{"formula": "tetragonal Br2CsK", "sg": "P4/mmm", "xc": "LAK", "remark": "doubtful: it includes the strain energy of another functional's geometry", "ΔE_mix vs. Fm-3m KBr and Fm-3m CsBr [meV per atom]": 50.13}